Computed values

crystal, space group, functional, remark, result
orthorhombic NaO3, Imm2, r²SCAN, -, cell volume 103.5 Å³; number of atoms in the cell 8; volume per atom 12.94 Å³
tetragonal K2SBrCl5, I4mm, WC, -, cell volume V 462.9 Å³; number of formula units Z 2
RuIrSb2, P21/m, r²SCAN, -, unit cell volume (8 atoms) 149.7 Å³
Te-I, -, MACE-MPA-0+D3(BJ) (machine-learned potential), doubtful: it relaxed to a cell whose proportions differ from the given one's by over 8%, cell volume (3 atoms) 92.49 Å³
monoclinic Gd7LuMo12O48, Cm, r²SCAN, -, volume of the conventional unit cell (Z = 2) 2339 Å³; volume per atom 17.20 Å³
SnCdF4, R-3m, GGA-PBE, -, "unit cell volume (hexagonal axes, 18 atoms) 276.0 Å³"
bcc Na, -, GGA-PBEsol, -, unit cell volume 71.80 Å³; number of atoms in the cell 2
hexagonal BaAgBi, P63/mmc, HSE, -, cell volume V 201.7 Å³; number of atoms in the cell 6; volume per atom 33.62 Å³
ZnInNO, Pmc21, HSE, -, unit cell volume (Z = 2) 109.7 Å³
orthorhombic Sc2InF7, Cmmm, r2SCAN+SOC, -, unit cell volume (20 atoms) 285.9 Å³
cubic Ca6TaO8, Fm-3m, r²SCAN, -, unit cell volume 852.6 Å³; number of atoms in the cell 60
hexagonal ZrTi2N3, P-6m2, GAM, -, unit cell volume 126.7 Å³; number of formula units Z 2
orthorhombic Ta3I7, Cmce, rev-vdW-DF2, -, cell volume V (80 atoms) 2759 Å³
LaMn2P2, I4/mmm, r²SCAN, -, unit-cell volume (Z = 2) 185.4 Å³
orthorhombic GeO2, Pna21, GGA-PBEsol, doubtful: two programs disagree under PBEsol, unit cell volume (Z = 4) 186.8 Å³
trigonal Ca2IrZn6, P-3m1, optB88-vdW, -, cell volume 161.5 Å³; number of formula units Z 1; volume per atom 17.95 Å³
trigonal CaI2, P-3m1, rev-vdW-DF2, -, unit cell volume (3 atoms) 119.7 Å³
MoRe4Ni3, Amm2, r²SCAN, -, unit cell volume 211.4 Å³; number of formula units Z 2
rhombohedral Ga5N3P2, R3m, GGA-PBEsol, -, "volume of the conventional unit cell (hexagonal axes, 30 atoms) 437.0 Å³; volume per atom 14.57 Å³"
cubic Th2C3, I-43d, r²SCAN, -, unit-cell volume (Z = 8) 629.2 Å³
triclinic CsRe8Te8Se8Cl31, P1, HSE06+D3, -, cell volume V 1509 Å³; number of formula units Z 1
rhombohedral PbHg2ZnS4, R3m, PET-OMAD-S (machine-learned potential), -, "unit-cell volume (hexagonal axes, 24 atoms) 610.9 Å³"
tetragonal SrCaTi2O6, I-42m, PET-OMAD-S+D3(BJ) (machine-learned potential), -, unit cell volume 223.0 Å³; number of formula units Z 2
SnGeSi2O8, P1, rigid-ion Morse (force field), -, unit cell volume 199.1 Å³; number of atoms in the cell 12